Computed values

According to r2SCAN, K₂Co(CO₃)₂ (R-3m) has a unit cell volume (hexagonal axes) of 395.7 Å³, a number of formula units Z of 3 and a volume per atom of 11.99 Å³. According to r2SCAN, MnAg₇O₂ (R-3m) has a unit cell volume (hexagonal axes) of 456.9 Å³ and a number of formula units Z of 3. According to r2SCAN, MnGaSi (Pnma) has a unit cell volume of 144.5 Å³ and a number of formula units Z of 4. According to r2SCAN0, IrSbSi₂₂O₄₈ (C2/m) has a unit cell volume (144 atoms) of 1138 Å³. At the r2SCAN+rVV10 level, ZrSnS₃ (P2₁/m) shows a unit cell volume (Z = 2) of 240.1 Å³. At the PBEsol level, MnRhCoZn (F-43m) shows a unit cell volume (16 atoms) of 193.3 Å³. At the r2SCAN level, Pb₃Hg₃S₄Te₂ (P3m1) shows a unit cell volume (Z = 1) of 409.8 Å³. According to MACE-MPA-0 (machine-learned potential), Cs₂RbTaS₈ (I-42m) has a unit cell volume (Z = 2) of 734.5 Å³. According to HISS+SOC, LaPtNiSi (R3m) has a unit cell volume (hexagonal axes) of 225.8 Å³ and a number of formula units Z of 3. At the PBEsol level, Pb2SeTe (P3m1) shows a unit cell volume of 154.6 Å³, a number of formula units Z of 1 and a volume per atom of 38.64 Å³. At the r2SCAN level, Sc₈CoAl₃ (P6₃mc) shows a unit cell volume of 496.3 Å³ and a number of formula units Z of 2. According to PET-OMAD-S+D3(BJ) (machine-learned potential), ordered In₀.₇₅Al₀.₂₅P (R3m) has a unit cell volume (hexagonal axes) of 562.6 Å³ and a number of atoms in the cell of 24.